First-principles data

Task: estimate the DFT (r2SCAN) result for Mg4PdAg2In in R-3m, rhombohedral.
Answer: shear modulus 27.6 GPa, Young's modulus 73.0 GPa, Poisson ratio 0.32, density 6.03 g/cm³, hydrostatic bulk modulus 69.0 GPa and universal anisotropy index 4.1

Q: What does DFT (r2SCAN) give for AlRuF6 in R-3?
A: The shear modulus is 44.8 GPa, the Young's modulus is 102 GPa, the Poisson ratio is 0.14, the density is 4.40 g/cm³, the hydrostatic bulk modulus is 43.2 GPa and the universal anisotropy index is 3.9.

Q: What does DFT (r2SCAN) give for La2PdAu in P2_1/m, monoclinic?
A: The shear modulus is 12.1 GPa, the Young's modulus is 34.3 GPa, the Poisson ratio is 0.42, the density is 9.03 g/cm³, the hydrostatic bulk modulus is 69.3 GPa and the universal anisotropy index is 1.8.

Q: What does DFT (r2SCAN) give for Er2OsAl3 in P6_3/mmc, hexagonal?
A: The shear modulus is 74 GPa and the Young's modulus is 183 GPa.

Task: estimate the DFT (r2SCAN) result for LaCu4In in F-43m, cubic.
Answer: shear modulus 40.2 GPa, Young's modulus 106 GPa, Poisson ratio 0.32, density 8.45 g/cm³, hydrostatic bulk modulus 100 GPa and universal anisotropy index 0.23

Task: estimate the r2SCAN+rVV10 result for RbPb2Br5 in I4/mcm, tetragonal.
Answer: shear modulus 12.2 GPa, Young's modulus 30.6 GPa, Poisson ratio 0.25, density 5.88 g/cm³, hydrostatic bulk modulus 19.5 GPa and universal anisotropy index 0.53

Task: estimate the DFT (r2SCAN) result for La21Fe8C12Bi7 in Fm-3m, cubic.
Answer: shear modulus 39.6 GPa, Young's modulus 97.7 GPa, Poisson ratio 0.23, density 7.16 g/cm³, hydrostatic bulk modulus 61.4 GPa and universal anisotropy index 0.04

Task: estimate the r2SCAN+rVV10 result for AgCuTiTe3 in C2/m.
Answer: shear modulus 22.9 GPa, Young's modulus 59.1 GPa, Poisson ratio 0.29, density 6.79 g/cm³, hydrostatic bulk modulus 44.8 GPa and universal anisotropy index 1.1

Task: estimate the DFT (r2SCAN) result for Ba2Ti7O16 in R-3.
Answer: shear modulus 62.9 GPa, Young's modulus 171 GPa, Poisson ratio 0.36, density 5.16 g/cm³, hydrostatic bulk modulus 202 GPa and universal anisotropy index 3.9

Task: estimate the DFT (r2SCAN) result for Ba2FeIr3O12 in R-3m, rhombohedral.
Answer: shear modulus 73.1 GPa, Young's modulus 183 GPa, Poisson ratio 0.25, density 7.58 g/cm³, hydrostatic bulk modulus 123 GPa and universal anisotropy index 0.09

Q: What does DFT (r2SCAN) give for V2WCr in Immm, orthorhombic?
A: The shear modulus is 57.6 GPa, the Young's modulus is 160 GPa, the Poisson ratio is 0.39, the density is 10.5 g/cm³, the hydrostatic bulk modulus is 245 GPa and the universal anisotropy index is 1.6.

Task: estimate the DFT (r2SCAN) result for Pt5Sn in Cmmm, orthorhombic.
Answer: shear modulus 52.6 GPa, Young's modulus 147 GPa, Poisson ratio 0.40, density 19 g/cm³, hydrostatic bulk modulus 237 GPa and universal anisotropy index 0.56

Task: estimate the DFT (r2SCAN) result for Y2Pd4ZnGe3 in P-4m2.
Answer: shear modulus 33.6 GPa, Young's modulus 92.6 GPa, Poisson ratio 0.38, density 8.11 g/cm³, hydrostatic bulk modulus 125 GPa and universal anisotropy index 0.45

Q: What does DFT (r2SCAN) give for MgPdGa5 in P4/mmm, tetragonal?
A: The shear modulus is 15.2 GPa, the Young's modulus is 42.8 GPa, the Poisson ratio is 0.41, the density is 6.48 g/cm³, the hydrostatic bulk modulus is 77.3 GPa and the universal anisotropy index is 2.7.

Task: estimate the DFT (r2SCAN) result for Ag7Sb in Fm-3m, cubic.
Answer: shear modulus 23.4 GPa, Young's modulus 64.7 GPa, Poisson ratio 0.38, density 9.94 g/cm³, hydrostatic bulk modulus 92.6 GPa and universal anisotropy index 1.7

Task: estimate the DFT (r2SCAN) result for Yb2Te4O11 in C2/c, monoclinic.
Answer: shear modulus 42.3 GPa, Young's modulus 104 GPa, Poisson ratio 0.23, density 7.09 g/cm³, hydrostatic bulk modulus 57.7 GPa and universal anisotropy index 1.1

Task: estimate the DFT (r2SCAN) result for Hf2Nb2Fe4Ge3Si4 in I4/mmm, tetragonal.
Answer: shear modulus 112 GPa and Young's modulus 276 GPa

Q: What does DFT (r2SCAN) give for ThCo2B2 in I4/mmm, tetragonal?
A: The shear modulus is 112 GPa and the Young's modulus is 278 GPa.

Task: estimate the DFT (r2SCAN) result for Ca5Al2Sn in I4/mcm, tetragonal.
Answer: shear modulus 20.0 GPa, Young's modulus 49.4 GPa, Poisson ratio 0.24, density 2.48 g/cm³, hydrostatic bulk modulus 31.2 GPa and universal anisotropy index 0.77

Task: estimate the r2SCAN+U result for Ba3Fe2RhO9 in P-3m1, trigonal.
Answer: shear modulus 69.7 GPa, Young's modulus 179 GPa, Poisson ratio 0.29, density 6.53 g/cm³, hydrostatic bulk modulus 140 GPa and universal anisotropy index 0.84

Q: What does DFT (r2SCAN) give for Ti4Mo5Al23 in P4/mmm, tetragonal?
A: The shear modulus is 84 GPa and the Young's modulus is 209 GPa.

Q: What does DFT (r2SCAN) give for LuMn6Ge6 in P6/mmm, hexagonal?
A: The shear modulus is 99.7 GPa, the Young's modulus is 241 GPa, the Poisson ratio is 0.21, the density is 8.37 g/cm³, the hydrostatic bulk modulus is 137 GPa and the universal anisotropy index is 0.11.

Q: What does DFT (r2SCAN) give for Ti6AuAs2 in P-62m, hexagonal?
A: The shear modulus is 74.1 GPa, the Young's modulus is 190 GPa, the Poisson ratio is 0.28, the density is 7.07 g/cm³, the hydrostatic bulk modulus is 144 GPa and the universal anisotropy index is 0.13.

Q: What does r2SCAN+rVV10 give for Cs6O3Te2 in Pm-3m?
A: The shear modulus is 11 GPa and the Young's modulus is 29 GPa.

Task: estimate the r2SCAN+U result for V4O7F5 in P1, triclinic.
Answer: shear modulus 43.8 GPa, Young's modulus 92.5 GPa, Poisson ratio 0.06, density 3.52 g/cm³, hydrostatic bulk modulus 29.9 GPa and universal anisotropy index 1.1

Q: What does DFT (r2SCAN) give for SrY2In2 in P4/mbm, tetragonal?
A: The shear modulus is 27.8 GPa, the Young's modulus is 69.5 GPa, the Poisson ratio is 0.25, the density is 5.31 g/cm³, the hydrostatic bulk modulus is 46.5 GPa and the universal anisotropy index is 0.74.

Q: What does DFT (r2SCAN) give for EuSi6 in Cmcm, orthorhombic?
A: The shear modulus is 47.8 GPa, the Young's modulus is 120 GPa, the Poisson ratio is 0.26, the density is 4.04 g/cm³, the hydrostatic bulk modulus is 82.0 GPa and the universal anisotropy index is 0.65.

Q: What does DFT (r2SCAN) give for Bi2Si3O9 in P6_3/m, hexagonal?
A: The shear modulus is 46.0 GPa, the Young's modulus is 109 GPa, the Poisson ratio is 0.19, the density is 5.56 g/cm³, the hydrostatic bulk modulus is 57.3 GPa and the universal anisotropy index is 0.37.

Task: estimate the r2SCAN+rVV10 result for MnIn2Se3S in P1.
Answer: shear modulus 16.4 GPa, Young's modulus 42.6 GPa, Poisson ratio 0.29, density 4.89 g/cm³, hydrostatic bulk modulus 34.1 GPa and universal anisotropy index 1.4

Task: estimate the DFT (r2SCAN) result for BaAgGa6 in P4/mmm, tetragonal.
Answer: shear modulus 30.0 GPa, Young's modulus 76.9 GPa, Poisson ratio 0.28, density 6.54 g/cm³, hydrostatic bulk modulus 59.1 GPa and universal anisotropy index 0.19

Q: What does r2SCAN+rVV10 give for InGaSeS in P-3m1?
A: The shear modulus is 18.3 GPa, the Young's modulus is 46.1 GPa, the Poisson ratio is 0.26, the density is 4.81 g/cm³, the hydrostatic bulk modulus is 27.7 GPa and the universal anisotropy index is 2.2.

Q: What does DFT (r2SCAN) give for CoNi8 in I4/mmm, tetragonal?
A: The shear modulus is 111 GPa, the Young's modulus is 285 GPa, the Poisson ratio is 0.29, the density is 9.27 g/cm³, the hydrostatic bulk modulus is 223 GPa and the universal anisotropy index is 0.86.